| Formula | Symmetry | Method | Result | experimental value |
|---|---|---|---|---|
| ZrOTe | P4/nmm | r2SCAN+rVV10 | net magnetization 0.00 μ_B/atom | - |
| Y4C2SeI2 | P-3m1 | r2SCAN+rVV10 | theoretical density 5.53 g/cm3; cohesion energy 5.57 eV atom⁻¹ | - |
| Pd2AsSe3 | P21 | r²SCAN | theoretical density 7.34 g/cm3; energy above the lowest-energy combination of other phases 25 meV atom⁻¹; cohesion energy 3.44 eV atom⁻¹; DOS(E_F) 0.47 per eV per atom | - |
| zincblende BeSe | F-43m | PBEsol | K_0 80 GPa | bulk modulus = 92.2 GPa |